DFT results

Task: estimate the r2SCAN result for ScP5 (P21/m, #11) (T = 300 K).
Answer: cubic anharmonicity of the forces at classical thermal amplitudes as a percentage of the harmonic term 16, percentage share of four-phonon interactions in the scattering of heat-conducting phonons 5 and off-diagonal contribution to lattice thermal conductivity in percent 1

Q: What does r2SCAN give for luzonite-type AlGa3As4 (T = 600 K)?
A: The cubic anharmonicity of the forces at classical thermal amplitudes as a percentage of the harmonic term is 22, the percentage share of four-phonon interactions in the scattering of heat-conducting phonons is 18 and the off-diagonal contribution to lattice thermal conductivity in percent is 1.

Task: estimate the r²SCAN+rVV10 result for spinel Sc2CdSe4 (T = 300 K).
Answer: cubic anharmonicity of the forces at classical thermal amplitudes as a percentage of the harmonic term 20, percentage share of four-phonon interactions in the scattering of heat-conducting phonons 11 and off-diagonal contribution to lattice thermal conductivity in percent 5

Task: estimate the r2SCAN result for tetragonal Lu2Ge2O7 (T = 600 K).
Answer: cubic anharmonicity of the forces at classical thermal amplitudes as a percentage of the harmonic term 20, percentage share of four-phonon interactions in the scattering of heat-conducting phonons 12 and off-diagonal contribution to lattice thermal conductivity in percent 25

Q: What does r2SCAN give for delafossite AlAgO2 (R-3m, #166) (T = 300 K)?
A: The cubic anharmonicity of the forces at classical thermal amplitudes as a percentage of the harmonic term is 14, the percentage share of four-phonon interactions in the scattering of heat-conducting phonons is 12 and the off-diagonal contribution to lattice thermal conductivity in percent is 0.00.

Task: estimate the r2SCAN result for BaSm2O4 (Pnma) (at 600 K).
Answer: cubic anharmonicity of the forces at classical thermal amplitudes as a percentage of the harmonic term 23, percentage share of four-phonon interactions in the scattering of heat-conducting phonons 13 and off-diagonal contribution to lattice thermal conductivity in percent 26

Q: What does r²SCAN+rVV10 give for KMnBi (P4/nmm) (at 300 K)?
A: The cubic anharmonicity of the forces at classical thermal amplitudes as a percentage of the harmonic term is 23, the percentage share of four-phonon interactions in the scattering of heat-conducting phonons is 8 and the off-diagonal contribution to lattice thermal conductivity in percent is 1.

Task: estimate the r²SCAN+rVV10 result for ZnDyCsSe3 (Cmcm, #63) (T = 600 K).
Answer: cubic anharmonicity of the forces at classical thermal amplitudes as a percentage of the harmonic term 29, percentage share of four-phonon interactions in the scattering of heat-conducting phonons 21 and off-diagonal contribution to lattice thermal conductivity in percent 14

Task: estimate the r2SCAN result for TaCuBa2O6 (Fm-3m, #225) (T = 600 K).
Answer: cubic anharmonicity of the forces at classical thermal amplitudes as a percentage of the harmonic term 24, percentage share of four-phonon interactions in the scattering of heat-conducting phonons 10 and off-diagonal contribution to lattice thermal conductivity in percent 11

Task: estimate the r²SCAN+U result for ScMn3Ba4O12 (R-3m, #166) (T = 600 K).
Answer: cubic anharmonicity of the forces at classical thermal amplitudes as a percentage of the harmonic term 24, percentage share of four-phonon interactions in the scattering of heat-conducting phonons 11 and off-diagonal contribution to lattice thermal conductivity in percent 19

Q: What does r2SCAN give for TaInO4 (Pnc2, #30) (T = 600 K)?
A: The cubic anharmonicity of the forces at classical thermal amplitudes as a percentage of the harmonic term is 20, the percentage share of four-phonon interactions in the scattering of heat-conducting phonons is 7 and the off-diagonal contribution to lattice thermal conductivity in percent is 10.